Calculated properties

Crystal & Space group & Theory & Result \\
\hline
IrCo & P4mm & DFT-PBE & cell volume 102.4 Å³; number of atoms in the cell 8 \\
Zn$_{6}$Mo & Fm-3m & DFT-r2SCAN & unit cell volume (Z = 4) 442.4 Å³; volume per atom 15.80 Å³ \\
TiRb$_{2}$Cl$_{5}$ & P4/mmm & DFT-r2SCAN & cell volume V (Z = 1) 247.0 Å³ \\
K2Sr2Si2O7 & P-3 & SevenNet-0 (machine-learned potential) & unit cell volume (Z = 1) 230.9 Å³ \\